| Formula | Space group | Functional | Remark | Result |
|---|---|---|---|---|
| monoclinic VAu5 | P2/m | r2SCAN meta-GGA | another spin order may be lower | magnetic moment 2.91 μB/formula unit |
| Cu3Ta7O19 | P63/m | r2SCAN meta-GGA | - | total spin moment 0.00 μB per formula unit |
| L10 NiFe | - | DFT-LDA | - | net moment per formula unit 3.19 μB |
| tetragonal YTiTa2O8 | I-4 | HSE06 hybrid DFT | another spin order may be lower | magnetic moment 1.00 μB/formula unit |